Crystal & Space group & System & Functional & Result \\
\hline
Cd5HgO6 & C2/m & - & r²SCAN+D3(BJ)-ATM & volume 13.1 Å³ per atom \\
B$_8$O & C2/m & - & DFT-r2SCAN & electron density of states mass 1.9 m_e; effective density of conduction states at 300 K 6.4e+19 per cm³; distance to the next conduction band 0.16 eV; hole mass 0.57 m_e; hole density of states mass 0.82 m_e; effective density of valence states at 300 K 1.9e+19 per cm³ \\
Y$_2$Sc$_2$InN$_5$ & R3m & - & rVV10 & calculated band gap 0.61 eV \\
CdAlBiTe & R3m & - & r²SCAN+rVV10 & volume 33.0 Å³ per atom \\
SrCaBiF$_2$ & I4mm & - & DFT-r2SCAN & nearest neighbours (Ca–F) 2.34 Å; nearest neighbours (Sr–F) 2.47 Å; nearest neighbours (Ca–Bi) 3.50 Å \\
Ba$_8$Bi$_{10}$O$_{27}$ & R$\bar{3}$ & - & DFT-HSE06 & calculated band gap 0.00 eV \\
Rh$_5$Ir$_2$Pt$_5$ & C2/m & - & DFT-r2SCAN & electrons per atom (filled shells, Rh 4d) 8.2; band centre from the Fermi level (filled shells, Rh 4d) -3.01 eV; electrons per atom (filled shells, Ir 5d) 7.8; band centre from the Fermi level (filled shells, Ir 5d) -3.44 eV; electrons per atom (filled shells, Pt 5d) 8.8; band centre from the Fermi level (filled shells, Pt 5d) -4.00 eV \\
Sc$_2$CuAuC & P4/mmm & - & DFT-r2SCAN & nearest neighbours (Cu–C) 1.91 Å; nearest neighbours (Sc–C) 2.27 Å; nearest neighbours (Sc–Au) 2.96 Å \\
Sc$_3$Mn$_4$Ge$_4$ & Immm & - & DFT-r2SCAN & energy of formation -0.59 eV per atom \\
AuSbTe$_4$ & C2/m & - & r²SCAN+rVV10 & shear modulus 14.7 GPa; Young's modulus 38.1 GPa; Poisson ratio 0.30; density 7.46 g/cm³; hydrostatic bulk modulus 27.1 GPa; universal anisotropy index 1.2 \\
CuAu-ordered InGaP$_2$ & - & Mg on the In site (MgIn) & r²SCAN with HSE06 band edges & transition level above valence band (0/-1) 0.04 eV; transition level below conduction band (0/-1) 1.71 eV \\
HfZrSe2Te2 & C2/m & - & OFR2 & density of states within about 0.2 eV of the Fermi level 0.118 states/eV per atom \\
Nb$_4$Fe$_2$N (100) & Fd$\bar{3}$m & terminated by Nb over 2 Fe & DFT-r2SCAN & work function 3.90 eV \\
Pd$_4$GeSi & P4/mmm & - & DFT-PBEsol & density of states within about 0.2 eV of the Fermi level 0.314 states/eV per atom \\
BaSO4 & Pnma & interstitial O & r²SCAN with HSE06 band edges & transition level below conduction band (+2/+1) 7.80 eV; transition level above valence band (+1/0) 1.40 eV; transition level below conduction band (+1/0) 6.72 eV; transition level above valence band (0/-1) 3.13 eV; transition level below conduction band (0/-1) 4.99 eV \\
LiSrScF6 & P-31c & - & DFT-r2SCAN & energy above hull 28 meV/atom; cohesive energy 5.41 eV/atom; density 3.33 g/cm³ \\
dirubidium trisulfide & Cmc2$_1$ & - & r²SCAN with spin–orbit coupling & undoped carriers of each sign (900 K) 1.7e+16 per cm³ \\
Ge$_2$Bi$_2$Se$_5$ & P$\bar{3}$m1 & atomically thin sheet, 2 layers & rSCAN & surface electron affinity 4.81 eV \\
Sc$_4$O$_3$N$_2$ & Cmcm & - & DFT-HSE06 & calculated least direct gap 2.62 eV \\
K$_4$Cm$_2$(CO$_3$)$_3$F$_4$ & C2 & - & DFT-r2SCAN & energy of formation -2.61 eV per atom \\
copper(I) aluminate & R$\bar{3}$m & temperature: 300, grain: 20, mass of: Cu, mass: 23.0 & Boltzmann equation in PET-MAD, on a structure that the potential relaxed and DFT didn't, with Cu's mass set to 23 & mean lattice thermal conductivity at 300 K by the Boltzmann equation in a learned potential, with one element's mass changed 64.10 W/(m K); lattice thermal conductivity in its best direction at 300 K by the Boltzmann equation in a learned potential, with one element's mass changed 82.41 W/(m K); lattice thermal conductivity in its worst direction at 300 K by the Boltzmann equation in a learned potential, with one element's mass changed 54.94 W/(m K); ratio of the best direction's lattice thermal conductivity to the worst's at 300 K by the Boltzmann equation in a learned potential, with one element's mass changed 1.50; mean lattice thermal conductivity with one isotope of each element at 300 K by the Boltzmann equation in a learned potential, with one element's mass changed 64.85 W/(m K); mean width of the phonons, as a share of their frequency, at 300 K by the Boltzmann equation in a learned potential, with one element's mass changed 0.88 % \\
ZrGeSb & P4/nmm & - & DFT-r2SCAN & mean linear thermal expansion at 300 K 10.8 ppm/K; mean linear thermal expansion from 300 to 1000 K 11.3 ppm/K; fully quasi harmonic thermal expansion at 300 K 11.4 ppm/K; electrons part of thermal expansion 0.1 ppm/K; mean Gruneisen parameter at 300 K 1.77; thermal pressure at 300 K 3.3 MPa/K \\
TmVO$_3$ & Pnma & - & r²SCAN+U & nearest neighbours (V–O) 1.98 Å; nearest neighbours (Tm–O) 2.20 Å \\
NiSi2 & Fm-3m & - & DFT-r2SCAN & bulk modulus 162 GPa \\